{"compound": "C4H4O3N2", "space_group": "P-1, No. 2", "method": "r²SCAN+rVV10", "electron DOS effective mass [m0]": 3.5, "effective density of states in the conduction band at 300 K [cm⁻³]": 1.6e+20, "energy offset of the second conduction band from the first [eV]": 0.71, "effective hole mass [m0]": 5.8, "density-of-states mass md* for holes [m0]": 8.8, "effective density of states in the valence band at 300 K [cm⁻³]": 6.5e+20}
{"compound": "Ag2ScGaSSe3", "space_group": "P1, No. 1", "method": "GGA-PBEsol", "lowest zone-centre optic mode frequency (negative when imaginary) [cm⁻¹]": 19.92, "average electronic part of the relative permittivity": 8.084, "zero-frequency electronic refractive index (directional average)": 2.843}
{"compound": "BaAg3F12", "space_group": "R-3c", "method": "r2SCAN meta-GGA", "product of resistivity and electron mean free path along the least favourable axis [×10⁻¹⁶ Ω m²]": 382, "current spin polarization [%]": -100}
{"compound": "Cd5MgSSe5", "space_group": "P3m1", "method": "PBE0", "theoretical band-gap energy [eV]": 2.41}
{"compound": "Sm3WO6(BO3)", "space_group": "P63", "method": "r2SCAN meta-GGA", "cell volume per atom [Å^3/atom]": 12.5}
{"compound": "F-43m ZnSe(110) on P4/nmm LaCuOSe(100), fit 2", "method": "r²SCAN+rVV10 with HSE06 band edges", "VBO (ZnSe − LaCuOSe) [eV]": -0.897, "CBO (ZnSe − LaCuOSe) [eV]": -1.18}
{"compound": "Nd3Ni13B2", "space_group": "P6/mmm", "method": "r2SCAN meta-GGA", "Nd 5d projected DOS at the Fermi level (states/eV per Nd atom)": 0.29, "Ni 3d projected DOS at the Fermi level (states/eV per Ni atom)": 0.51, "B 2p projected DOS at the Fermi level (states/eV per B atom)": 0.18}
{"compound": "Zr3NiPt2 (201) surface", "space_group": "Cmcm, No. 63", "system": "spin polarization neglected", "method": "r2SCAN meta-GGA", "specific surface energy [J m-2]": 1.89}
{"compound": "AlB2N3", "space_group": "Cm, No. 8", "system": "under 8 GPa pressure", "method": "rev-vdW-DF2", "cell volume per atom [Å^3/atom]": 8.3}
{"compound": "Pt2CuGa", "space_group": "P4/mmm, No. 123", "method": "r2SCAN meta-GGA", "D(EF) with spin-orbit interaction [per eV per atom]": 0.21}
{"compound": "NbCo4Cu", "space_group": "F-43m", "method": "GGA-PBEsol", "N(E) within ~0.4 eV of EF [states/eV per atom]": 1.251, "spin polarisation in the vicinity of the Fermi level [%]": -45.80, "largest local magnetic moment (spin contribution) [Bohr magnetons]": 0.795}
{"compound": "ordered Hf0.5Zr2.5N2", "space_group": "C2/m, No. 12", "method": "r2SCAN meta-GGA", "elastic constant C46 [GPa]": 5.2}
{"compound": "CuNb13O33", "space_group": "C2/m, No. 12", "method": "r2SCAN meta-GGA", "energy above hull (E_hull) [meV/atom]": 3, "atomization energy per atom [eV/atom]": 6.67, "density [g cm⁻³]": 4.47}
{"compound": "C4H7BrClNS2", "space_group": "Cc, No. 9", "method": "PET-MAD-S 1.6 (machine-learned potential)", "lowest zone-centre optic mode frequency (negative when imaginary) [cm⁻¹]": 30.23}
{"compound": "Cs2NiTe2", "space_group": "Immm, No. 71", "method": "r²SCAN+rVV10", "theoretical band-gap energy [eV]": 0.75}
{"compound": "ordered CdTe0.2Se0.8", "space_group": "P3m1, No. 156", "system": "vacancy on the selenium sublattice, 1a site at (0, 0, 0.12)", "method": "r²SCAN+rVV10 with HSE06 band edges", "remark": "further charges may be stable", "photoluminescence linewidth at 300 K for recombination of a valence-band hole with the defect in charge state +1 [eV]": 0.29}
{"compound": "BeZnGe2As4", "space_group": "I-4, No. 82", "system": "carbon substituting for arsenic, Δμ at the growth limit of lowest defect ΔHf", "method": "r²SCAN with HSE06 band edges", "charge-state 0 formation energy (EF at the VB maximum) [eV]": 2.61, "charge-state -1 formation energy (EF at the VB maximum) [eV]": 2.63}
{"compound": "NaLiMgF4", "space_group": "Imma, No. 74", "method": "HSE06 hybrid DFT", "theoretical band-gap energy [eV]": 8.81}
{"compound": "Pt5Ag3", "space_group": "Cmmm, No. 65", "method": "PET-OMat-S (machine-learned potential)", "Hill shear modulus [GPa]": 45.09, "Young's modulus E in the Hill approximation [GPa]": 124.3, "Poisson's ratio from the Hill-averaged bulk and shear moduli": 0.379, "polycrystalline longitudinal elastic wave velocity vl [km s⁻¹]": 3.731, "transverse elastic wave velocity in the polycrystal [km s⁻¹]": 1.649, "Debye temperature derived from elastic moduli [K]": 218.7}
{"compound": "Fr3Cm(PO4)2", "space_group": "P-3m1", "method": "r2SCAN meta-GGA", "heat of formation [eV/atom]": -2.67}
{"compound": "Hf2CSe MAX phase", "method": "r2SCAN meta-GGA", "heat of formation [eV/atom]": -1.36}
{"compound": "H8As2ClF", "space_group": "F-43m, No. 216", "method": "WC", "me* [m0]": 0.37}
{"compound": "La6Zn5", "space_group": "Immm, No. 71", "method": "r2SCAN meta-GGA", "cell volume per atom [Å^3/atom]": 28.1}
{"compound": "MgBeTe2", "space_group": "P-4m2, No. 115", "system": "p-type transport", "method": "HSE06+SOC", "peak thermoelectric power factor per relaxation time at 300 K [×10¹⁰ W/(m K² s)]": 6.1, "peak thermoelectric power factor per relaxation time at 600 K [×10¹⁰ W/(m K² s)]": 21, "peak thermoelectric power factor per relaxation time at 900 K [×10¹⁰ W/(m K² s)]": 41}